TiTa2GeC4 (space group No. 160)
functional: DFT (PBEsol)
V/N: 11 A^3/atom

Am2ClF6 (space group No. 12)
functional: r2SCAN meta-GGA
minimum americium–fluorine bond distance d_min: 2.27 Å
minimum americium–chlorine bond distance d_min: 2.71 Å

a-(Al2O3)0.333(SiO2)0.52(MgO)0.147
functional: r2SCAN+rVV10
remark: a learned potential made the glass; this method failed its lab check; its conductivities tend to be low
thermal conductivity at 600 K from Allen-Feldman theory: 1.40 W/m-K

SrCaSi4 (space group No. 164)
functional: r2SCAN meta-GGA
imaginary part of the interband dielectric function at 0.5 eV: 0.33
imaginary part of the interband dielectric function at 0.75 eV: 2.7
imaginary part of the interband dielectric function at 1 eV: 4.1
imaginary part of the interband dielectric function at 1.25 eV: 5.4
imaginary part of the interband dielectric function at 1.5 eV: 7.4
imaginary part of the interband dielectric function at 2 eV: 13

Mg3Zn3S2Se4 (space group Cm), +1% uniaxial strain along [010]
functional: MACE-MPA-0 (machine-learned potential)
remark: without LO-TO splitting
highest optical phonon frequency at Γ: 321 cm-1

HfTaMo (space group No. 107)
functional: r2SCAN meta-GGA
imaginary part of the interband dielectric function at 0.5 eV: 99
imaginary part of the interband dielectric function at 0.75 eV: 56
imaginary part of the interband dielectric function at 1 eV: 30
imaginary part of the interband dielectric function at 1.25 eV: 17
imaginary part of the interband dielectric function at 1.5 eV: 14
imaginary part of the interband dielectric function at 2 eV: 25

BaPd2Sb2 (space group No. 129)
functional: r2SCAN meta-GGA
minimum palladium–antimony bond distance d_min: 2.73 Å
minimum barium–palladium bond distance d_min: 3.55 Å

LaCo2Al (space group No. 166), in the unit cell of LaPd2Al
functional: HSE06 hybrid DFT
magnetic moment per atom: 1.0 μB per atom

Cs8Au3Br4Cl (space group R-3m)
functional: r2SCAN+rVV10
convex hull distance ΔE_hull: 70 meV per atom
cohesion energy: 2.93 eV per atom
mass density: 4.55 g/cm³
formation energy per atom including spin-orbit coupling: -1.348 eV per atom

SiAsTe3 (space group No. 160)
functional: r2SCAN meta-GGA
bulk modulus: 28 GPa

MgTiCu4Zn2 (space group P4/mmm)
functional: r2SCAN meta-GGA
free-carrier plasma energy without interband screening: 4.46 eV
minimum unscreened plasma energy over polarizations: 4.31 eV
lowest volume plasmon energy Ep: 13.52 eV
fraction of incident sunlight absorbed by an opaque specimen: 41 %
luminous transmittance of a 10 nm thick film: 28 %
hyperbolic spectral bandwidth Δ(ħω): 0.00 eV

Ba3ScHf2O9 (space group No. 164)
functional: r2SCAN meta-GGA
magnetic moment per atom: 0.1 μB per atom

Ru2Sb3P (space group No. 6)
functional: r2SCAN meta-GGA
C44: 60.1 GPa
C55: 126 GPa
C66: 107 GPa
C15: -2.4 GPa
C25: -2.3 GPa
C35: -9.4 GPa

Pd4Ag3Sn (space group No. 139)
functional: r2SCAN meta-GGA
imaginary part of the interband dielectric function at 0.5 eV: 47
imaginary part of the interband dielectric function at 0.75 eV: 42
imaginary part of the interband dielectric function at 1 eV: 25
imaginary part of the interband dielectric function at 1.25 eV: 19
imaginary part of the interband dielectric function at 1.5 eV: 18
imaginary part of the interband dielectric function at 2 eV: 14

AuAg2Sn (space group No. 156)
functional: DFT (PBEsol)
lowest optical phonon frequency at Γ (imaginary shown as negative): 35.49 cm-1

c-boron nitride, C dopant on a N site paired with a C dopant on a B site (CN–CB)
functional: HSE06 hybrid DFT
total magnetic moment in charge state +1: 1 μB
total magnetic moment in charge state 0: 0 μB

zirconium triselenide (space group No. 11), uniaxially strained by +2% along [010]
functional: r2SCAN+D3(BJ)
lowest optical phonon frequency at Γ (imaginary shown as negative): 46.88 cm-1

CsLiPbF6 (space group No. 149)
functional: r2SCAN meta-GGA
me* (∥ ab): 1.2 m_e
effective electron mass in the c direction: 1.7 m_e

Nb4AlC3 (space group No. 194)
functional: r2SCAN meta-GGA
mass density: 6.95 g/cm³
decomposition energy (negative if stable): 12 meV per atom
cohesion energy: 7.17 eV per atom
DOS(EF): 0.28 per eV per atom
measured: density 6.98 g/cm³

Sc2ZrAgO (space group No. 123)
functional: r2SCAN meta-GGA
free-carrier plasma energy without interband screening: 3.18 eV
minimum unscreened plasma energy over polarizations: 2.56 eV
lowest volume plasmon energy Ep: 13.77 eV
fraction of incident sunlight absorbed by an opaque specimen: 47 %
luminous transmittance of a 10 nm thick film: 25 %
hyperbolic spectral bandwidth Δ(ħω): 0.00 eV

Ag3Mg(AsO4)2 (space group No. 1)
functional: r2SCAN meta-GGA
V/N: 15 A^3/atom

TlAg2AsSe4 (space group No. 23)
functional: r2SCAN+rVV10
Tl 6s electron count per atom (filled states): 1.9
mean energy of the filled thallium 6s states measured from the Fermi level: -5.20 eV
Tl 6p electron count per atom (filled states): 1.0
Ag 4d electron count per atom (filled states): 9.8
mean energy of the filled silver 4d states measured from the Fermi level: -4.35 eV
As 4s electron count per atom (filled states): 1.5

Sr2PdAu4Sn3 (space group No. 115)
functional: r2SCAN meta-GGA
real part ε1 of the complex permittivity for 633 nm light: -4.9
dielectric loss factor ε″ at 633 nm wavelength: 16

Cu3AuAg6 (space group C2)
functional: EAM (force field)
bulk modulus: 121 GPa